Computed values

According to r2SCAN+rVV10, ZrPo3 [P21/m, No. 11] has a cell volume V of 258.1 Å³ and a number of atoms in the cell of 8.
According to r2SCAN+rVV10, TiSe2 [P63/mmc, No. 194] has a cell volume V of 262.9 Å³ and a number of atoms in the cell of 12.
At the EAM (force field) level, CoNi2Al3 [P-3m1, No. 164] shows a cell volume V (6 atoms) of 68.73 Å³.
According to r2SCAN, LiMg4In [Cmmm, No. 65] has a cell volume V of 258.5 Å³, a number of atoms in the cell of 12 and a volume per atom of 21.54 Å³.
According to PBEsol, PbLa2Nb2O9 [I4/mmm, No. 139] has a cell volume V (28 atoms) of 386.3 Å³ and a volume per atom of 13.80 Å³.
According to r2SCAN, NbMn3 [R-3m, No. 166] has a cell volume V (hexagonal axes, 36 atoms) of 521.6 Å³.
According to r2SCAN, Y12Ni5Ga2 [Imm2, No. 44] has a cell volume V (Z = 2) of 926.1 Å³.
According to r2SCAN, Pd12Cu6Bi [R-3, No. 148] has a cell volume V (hexagonal axes, 57 atoms) of 821.9 Å³.
At the PBEsol level, CaFeNiSi2 [I-4m2, No. 119] shows a cell volume V (Z = 2) of 147.0 Å³.
At the Stillinger-Weber (force field) level, Cd2Zn5Te7 [R3m, No. 160] shows a cell volume V (hexagonal axes) of 1255 Å³ and a number of atoms in the cell of 42.
At the PBEsol level, ZnZr3N4 [I4/mmm, No. 139] shows a cell volume V (16 atoms) of 183.5 Å³ and a volume per atom of 11.47 Å³.
At the Stillinger-Weber (force field) level, Zn4SeS2Te [Cm, No. 8] shows a cell volume V of 366.4 Å³ and a number of formula units Z of 2.